Calculated properties

* PdNiP (space group P-62m): SCAN+rVV10 unit cell volume (9 atoms) 110.1 Å³
* Mn5As2O12 (space group R-3): DFT-r2SCAN conventional cell volume (hexagonal axes) 581.4 Å³, number of formula units Z 3, volume per atom 10.20 Å³
* Zr2RuN3 (space group P-3m1): DFT (LDA) conventional cell volume 64.24 Å³, number of formula units Z 1
* V3Si2O8 (space group P21/c): DFT-r2SCAN cell volume (26 atoms) 283.7 Å³, volume per atom 10.91 Å³
* ScCdGa (space group P-6m2): BLYP unit cell volume (Z = 1) 63.23 Å³, volume per atom 21.08 Å³
* BiO2 (space group C2/c): r2SCAN+D4 unit-cell volume (24 atoms) 340.6 Å³
* Si3GeSn2 (space group Cm): PET-OMAD-S (machine-learned potential) unit cell volume 294.8 Å³, number of formula units Z 2
* ZnPS3 (space group R-3): r2SCAN+rVV10 unit cell volume (hexagonal axes) 591.0 Å³, number of atoms in the cell 30
* NaGaGeO4 (space group I-4): PET-OMAD-S (machine-learned potential) unit cell volume 200.9 Å³, number of formula units Z 2
* La5Fe2Au (space group I4/mcm): DFT-r2SCAN volume of the conventional unit cell 898.6 Å³, number of formula units Z 4, volume per atom 28.08 Å³
* Sn4GeTe5 (space group R-3m): PBE0 cell volume (hexagonal axes, 30 atoms) 932.2 Å³
* MoRe16OsAs42 (space group Cm): rev-vdW-DF2 unit-cell volume 2060 Å³, number of atoms in the cell 120
* ScCoPdSn (space group F-43m): DFT-r2SCAN unit cell volume (16 atoms) 265.1 Å³
* cristobalite-type BPO4 (space group I-4): MS2 cell volume (Z = 2) 126.9 Å³, volume per atom 10.57 Å³
* Pb2ReO5 (space group C2/m): DFT-PBEsol unit-cell volume 504.0 Å³, number of atoms in the cell 32
* TlCrCl3 (space group I4/m): DFT-PBE volume of the conventional unit cell 1119 Å³, number of formula units Z 8
* Zr2CuGe2 (space group C2/m): DFT-r2SCAN unit cell volume (20 atoms) 344.2 Å³, volume per atom 17.21 Å³
* CoNi2Pt3Al6 (space group Pm): DFT-PBEsol conventional cell volume 156.0 Å³, number of atoms in the cell 12
* InSiS3 (space group P-31m): rVV10 unit cell volume (Z = 2) 224.8 Å³
* Sc3GaAl2N6 (space group Amm2): DFT-PBEsol unit cell volume 281.0 Å³, number of atoms in the cell 24, volume per atom 11.71 Å³
* C15 Ni2Y: DFT (LDA) conventional cell volume (Z = 8) 341.5 Å³
* Rb2PbO3 (space group Pnma): DFT-r2SCAN volume of the conventional unit cell (24 atoms) 490.1 Å³
* Ca8PdGa2 (space group C2/m): DFT-r2SCAN conventional cell volume (Z = 2) 664.6 Å³
* IrIn2O6 (space group P42/mnm): DFT-PBEsol (remark: doubtful) volume of the conventional unit cell 220.6 Å³, number of atoms in the cell 18, volume per atom 12.25 Å³